DFT results

rhombohedral LiTe₂Y (R3̄m, rhombohedral) by PBEsol => unit cell volume (hexagonal axes, Z = 3) 329.6 Å³
monoclinic IK₃N₂O₄ (C2/m, monoclinic) by r2SCAN => cell volume (20 atoms) 472.6 Å³